[r²SCAN+rVV10] AuSbSe [Pca21]: energy above hull = 31 meV/atom, cohesive energy = 3.24 eV/atom, density = 8.46 g/cm³, formation energy with spin-orbit coupling = -0.140 eV/atom
[r²SCAN+rVV10] Pu3Rb4S8Sc [R-3m]: energy above hull = 7 meV/atom, cohesive energy = 4.67 eV/atom, density = 5.24 g/cm³, formation energy with spin-orbit coupling = -1.951 eV/atom
[r²SCAN+U] Ca3Mo2O7 [Cc]: energy above hull = 10 meV/atom, density = 4.62 g/cm³
[r²SCAN+rVV10] CuGaTe3Zr [P2_1/m]: energy above hull = 124 meV/atom, cohesive energy = 3.99 eV/atom, density = 6.34 g/cm³, formation energy with spin-orbit coupling = -0.539 eV/atom
[r²SCAN+rVV10] vacancy-ordered double perovskite Rb2PdCl6 [Fm-3m]: energy above hull = 0.0 meV/atom, cohesive energy = 3.05 eV/atom, density = 3.47 g/cm³
[r²SCAN+rVV10] DyI6Sb [C2] (remark: 4f levels left out): energy above hull = 3 meV/atom, density = 5.17 g/cm³, formation energy with spin-orbit coupling = -0.969 eV/atom
[r²SCAN+rVV10] Cs2MgHg2Te4 [C2/m]: energy above hull = 39 meV/atom, cohesive energy = 2.44 eV/atom, density = 6.17 g/cm³, formation energy with spin-orbit coupling = -0.793 eV/atom
[r²SCAN+rVV10] BrClOTl4 [P2_1/m]: energy above hull = 36 meV/atom, cohesive energy = 3.03 eV/atom, density = 7.67 g/cm³, formation energy with spin-orbit coupling = -0.798 eV/atom
[r²SCAN+rVV10] AlInSe2 [P-1]: energy above hull = 62 meV/atom, cohesive energy = 3.72 eV/atom, density = 4.65 g/cm³
[r²SCAN+U] ScCr3O9 [Cc]: energy above hull = 129 meV/atom, density = 2.75 g/cm³
[r²SCAN+rVV10] C12H11Cl2HgNO3 [P-1]: energy above hull = 239 meV/atom, cohesive energy = 4.78 eV/atom, density = 2.54 g/cm³, formation energy with spin-orbit coupling = -0.282 eV/atom
[r²SCAN+rVV10] Cs2PbNb6Br18 [R-3]: energy above hull = 0.0 meV/atom, cohesive energy = 3.92 eV/atom, density = 5.28 g/cm³, formation energy with spin-orbit coupling = -1.247 eV/atom
[r²SCAN+rVV10] PbCuCmSe3 [Cmcm]: energy above hull = 13 meV/atom, cohesive energy = 4.37 eV/atom, density = 8.52 g/cm³, net moment = 0.00 μB per formula unit, formation energy with spin-orbit coupling = -1.071 eV/atom
[r²SCAN+rVV10] RbAgAl2I8 [P-3]: energy above hull = 11 meV/atom, cohesive energy = 2.79 eV/atom, density = 4.46 g/cm³, formation energy with spin-orbit coupling = -0.846 eV/atom
[r2SCAN] Ca5N4Pu [C2/m]: energy above hull = 46 meV/atom, cohesive energy = 4.35 eV/atom, density = 4.35 g/cm³, formation energy with spin-orbit coupling = -1.069 eV/atom
[r2SCAN] YPuO4 [P4/mmm]: energy above hull = 39 meV/atom, cohesive energy = 6.60 eV/atom, density = 8.80 g/cm³, formation energy with spin-orbit coupling = -3.527 eV/atom
[r2SCAN] AmB2HfO6 [R-3c]: energy above hull = 18 meV/atom, cohesive energy = 6.89 eV/atom, density = 7.35 g/cm³, formation energy with spin-orbit coupling = -3.060 eV/atom
[r²SCAN+U] FeGe(BO3)2 [P-1]: energy above hull = 0.0 meV/atom, density = 4.56 g/cm³
[r²SCAN+rVV10] C2H18F6N8O2Si [P-1]: energy above hull = 88 meV/atom, cohesive energy = 4.02 eV/atom, density = 1.79 g/cm³
[r2SCAN] BaN2SrZn [I4mm]: energy above hull = 33 meV/atom, cohesive energy = 3.61 eV/atom, density = 5.07 g/cm³
[r2SCAN] CaZnF4 [I41/a]: energy above hull = 13 meV/atom, cohesive energy = 4.58 eV/atom, density = 3.97 g/cm³
[r²SCAN+U+rVV10] Cl8Cu3Ni [C2/m]: energy above hull = 17 meV/atom, density = 3.60 g/cm³
[r²SCAN+U+rVV10] Br8ClMo2 [C2/m]: energy above hull = 175 meV/atom, density = 3.88 g/cm³
[r2SCAN] In3GaP4 [P-43m]: energy above hull = 19 meV/atom, cohesive energy = 3.34 eV/atom, density = 4.60 g/cm³